Formula  Symmetry  Method  Result
CaCu2F12  P-4m2  HSE06  calculated direct band gap 2.07 eV; calculated E_g (with SOC) 2.06 eV
Ti3V2O9  C2/c  HSE06  calculated direct band gap 2.32 eV